formula & symmetry & case & lab value & theory & remark & result \\
\hline
Im-3m Mo(110) on Pa-3 SrN2O6(110) & - & - & - & r²SCAN+rVV10 & this method failed a lab check: work of separation & work of separation 3.21 J/m² \\
Sn$_4$Pd$_2$Ir$_2$La$_3$ & Immm & - & - & r2SCAN & - & unscreened plasma energy of free electrons 2.72 eV; least unscreened plasma energy over polarisations 2.31 eV; lowest plasmon 12.06 eV; sunlight absorbed by an opaque piece 50 %; daylight through a 10 nm film 33 %; width of hyperbolic range 0.00 eV \\
InTe-I & - & - & electron mass = 0.09 m_e (tetragonal) & HSE06 with spin–orbit coupling & - & electron effective mass 0.22 m_e \\
ScAlRh2 & Fm-3m & - & - & r2SCAN & - & lowest optical phonon at the zone centre (negative if imaginary) 193.1 cm⁻¹ \\
Hf2(CN2)N2 & P-3m1 & holes & - & HSE06 with spin–orbit coupling & - & Seebeck coefficient at 600 K (doping 1e+18 per cm³) 701 μV/K; Seebeck coefficient at 600 K (doping 1e+19 per cm³) 503 μV/K; Seebeck coefficient at 600 K (doping 1e+20 per cm³) 305 μV/K; Seebeck coefficient at 600 K (doping 1e+21 per cm³) 121 μV/K \\
YSc2Au & Immm & - & - & r2SCAN & - & unscreened plasma energy of free electrons 3.46 eV; least unscreened plasma energy over polarisations 2.92 eV; lowest plasmon 12.35 eV; plasmonic quality −ε1/ε2 at 633 nm 0.10; sunlight absorbed by an opaque piece 42 %; daylight through a 10 nm film 32 % \\
MgAg2SiTe4 & I-42m, No. 121 & - & - & r2SCAN & - & electron effective mass 0.15 m_e \\
Sr8As2P3 & Cmmm & - & - & r²SCAN+rVV10 & - & resistivity times mean free path along worst axis 115 ×10⁻¹⁶ Ω m²; spin polarisation of current 52 % \\
Na$_3$Ac$_2$B$_3$O$_9$ & Amm2 & - & - & r2SCAN & - & distance to the next valence band 0.05 eV \\
1T-TiS$_2$ & - & sheared by +1.2% between the [1$\bar{1}$00] and [11$\bar{2}$0] axes & - & HSE06+D3(BJ) & - & lowest optical phonon at the zone centre (negative if imaginary) 148.8 cm⁻¹ \\
Zn$_2$SrBaO$_2$Se$_2$ & P3m1 & - & - & r2SCAN & - & electron density of states mass 0.25 m_e; effective density of conduction states at 300 K 3.1e+18 per cm³; distance to the next conduction band 0.29 eV; hole mass 1.0 m_e; hole density of states mass 1.8 m_e; effective density of valence states at 300 K 6.2e+19 per cm³ \\
fcc K & - & - & K (Im-3m): Young's modulus = 3.52 GPa, bulk modulus = 3.1 GPa (293 K); K (bcc, Im-3m): Poisson's ratio = 0.35 (298 K, annealed), density = 0.86 g/cm³; K (phase not stated): shear modulus = 1.3 GPa (90 K, low reliability) & r2SCAN & - & shear modulus 1.2 GPa; Young's modulus 3.1 GPa; Poisson ratio 0.35; density 0.85 g/cm³; hydrostatic bulk modulus 3.4 GPa; universal anisotropy index 9.4 \\
V$_2$NaK$_3$Cl$_9$ & C2/m & - & - & r²SCAN+U+rVV10 & - & quadrupole coupling size (V) 4.72 MHz; highest NQR line (V) 1.01 MHz \\
FeZrSc$_2$ & Cmcm & - & - & r2SCAN & - & Neel temperature 564 K; mean field temperature 734 K; magnon bandwidth 252 meV; slowest magnon speed 44 km/s \\
Tl$_2$B$_{12}$H$_{12}$ & Fm$\bar{3}$ & - & - & r²SCAN+rVV10 & - & free path beyond which half of the heat is carried at 300 K by the Boltzmann equation in r2SCAN 23.8 nm; share of the heat-carrying phonons' scattering that is by four-phonon collisions at 300 K by the Boltzmann equation in r2SCAN 7.0 % \\
wurtz-stannite MgCu$_2$SiSe$_4$ & - & Cr replacing Mg (CrMg) & - & DD-RSH-CAM & - & zero phonon line (hole capture at charge -1) 2.20 eV; relaxation energy (hole capture at charge -1) 0.15 eV; emission peak if radiative (hole capture at charge -1) 2.05 eV \\
Mo$_3$Ti$_3$Ge$_2$Si & P$\bar{6}$2m & uniaxial [0001] strain of -1% & - & r2SCAN & - & lowest optical phonon at the zone centre (negative if imaginary) 128.0 cm⁻¹ \\
UNCl & C2/m & - & - & r²SCAN+rVV10 & - & sizes of spin moments (with spin-orbit coupling, U) 1.45 μB; net spin moment (with spin-orbit coupling) 1.87 μB per formula unit \\
I$\bar{4}$2d AgInS$_2$(101)/I$\bar{4}$2d CdSiAs$_2$(101), fit 2 & - & - & - & r²SCAN+rVV10 & - & work of separation 0.64 J/m²; shortest distance across 2.55 Å; interface dipole 0.91 eV \\
Ni2Pt6Au & C2/m & - & - & r2SCAN & - & formation energy -0.04 eV/atom \\
MnLa$_4$OSe$_6$ & P6$_3$mc & - & - & r2SCAN & - & mean linear thermal expansion at 300 K 14.1 ppm/K; mean linear thermal expansion from 300 to 1000 K 14.5 ppm/K; fully quasi harmonic thermal expansion at 300 K 15.6 ppm/K; mean Gruneisen parameter at 300 K 1.76; thermal pressure at 300 K 2.8 MPa/K; zero point swelling 0.38 % of volume \\
SnPb$_2$At$_6$ & C2/m & - & - & r²SCAN+rVV10 & - & field gradient Vzz (Pb) -0.22 ×10²¹ V/m²; field gradient's asymmetry (Pb) 0.97; field gradient Vzz (Sn) 0.23 ×10²¹ V/m²; field gradient's asymmetry (Sn) 0.75 \\
NpPO$_4$ & P2$_1$/c & - & - & r2SCAN & - & sizes of spin moments (with spin-orbit coupling, Np) 3.40 μB \\
Sn$_2$ZrLa$_2$ & Immm & - & - & OFR2 & doubtful: it includes the strain energy of another functional's geometry & formation energy -0.65 eV/atom \\